DFT results

* L12 ScAl3 (Pm-3m): HSEsol unit cell volume 67.28 Å³, number of formula units Z 1
* NpSe (Fm-3m): PBEsol unit cell volume (Z = 4) 184.2 Å³, volume per atom 23.02 Å³
* TaNb4N5 (P-6m2): PBEsol unit cell volume (10 atoms) 106.5 Å³, volume per atom 10.65 Å³
* HfAg2In (P2/m): BEEF-vdW conventional cell volume 82.77 Å³, number of formula units Z 1